According to r2SCAN+U, Tl2ZnMnF6 (space group No. 225) has a heat of formation of -2.5 eV atom⁻¹.

According to r2SCAN+U, La2NiInO6 (space group No. 31) has a volume of 13 A^3/atom.

According to HSE06+D3(BJ), HfAuCl6 (space group No. 2) has a calculated energy band gap of 0.0 eV.

According to r²SCAN, non-crystalline Cu0.61Si0.39 (remark: a learned potential made the glass; some cells are partly ordered; this method failed its lab check) has a thermal conductivity k at room temperature of 5.77 W/m·K, an electronic part of the thermal conductivity (κ_el) at room temperature of 5.25 W/m·K and a lattice thermal conductivity at room temperature of 0.52 W/m·K.

According to r2SCAN + SOC, TiV2S6 (space group No. 12) has a μ_orb of V (spins ∥ b) of -0.016 Bohr magnetons.

At the r²SCAN level, CsRh5Se8 (space group No. 12) shows a hole mass along an axis tilted 2° from [10−1] of 0.51 m_e, a hole effective mass along [010] of 2.4 m_e and a hole effective mass m_h* at 24° from the (001) normal of 4.6 m_e.

At the HSE level, a N dopant on an O site in CaGeO3 wollastonite (space group No. 2) (Wyckoff 2i, at 0.26 0.32 0.27 in direct coordinates) shows a ZPL for capture of a valence-band hole (initial charge state -1) of 2.81 eV, a relaxation energy E_rel (hole capture, initial charge -1) of 1.29 eV, a mean phonon energy ħω for hole capture at q = -1 of 62 meV, a lower bound on the Huang–Rhys factor S for hole capture in charge state -1 of 20.9, a classical activation energy for non-radiative capture of a hole by the defect with charge -1 of 0.44 eV and a PL band maximum ħω_max for radiative capture of a VBM hole in charge state -1 of 1.51 eV.

At the MS0 level, Cs4Ag2PBi (space group No. 38) shows a hole effective mass (harmonic mean over directions) of 1.303 m_e and a median photon energy hν for optical transitions of 3.347 eV.